Ti4Ni2P3 (Amm2), neutral titanium vacancy defect (site 3 of 3), 36-atom supercell by r2SCAN+rVV10 → density of states within about 0.4 eV of the Fermi level 0.588 states/eV per atom
PtFe6Ni7 (P4/mmm), under an applied pressure of 1.5 GPa by DFT-r2SCAN → density of states within about 0.4 eV of the Fermi level 0.732 states/eV per atom, spin polarisation near the Fermi level -56.97 %, largest spin moment on one atom 2.964 μB